First-principles data

Ca₂Ni₄InSn₃ [P-4m2, #115] was studied in r²SCAN, where its reflectivity (450 nm) equals 43 %, its reflectivity (550 nm) equals 55 %, its reflectivity (633 nm) equals 61 % and its reflectivity (650 nm) equals 60 %.

Ag₂Zn₄Ga [C2/m, #12] was studied in r²SCAN, where its reflectivity (450 nm) equals 71 %, its reflectivity (550 nm) equals 70 %, its reflectivity (633 nm) equals 71 % and its reflectivity (650 nm) equals 71 %.

trimanganese silicide (Mn₃Si) [Fm-3m, #225] was studied in r²SCAN, where its reflectivity (450 nm) equals 52 %, its reflectivity (550 nm) equals 45 %, its reflectivity (633 nm) equals 42 % and its reflectivity (650 nm) equals 42 %.

Ir₄PtAl₅ [P4/mmm, #123] was studied in r²SCAN, where its reflectivity (450 nm) equals 41 %, its reflectivity (550 nm) equals 47 %, its reflectivity (633 nm) equals 53 % and its reflectivity (650 nm) equals 55 %.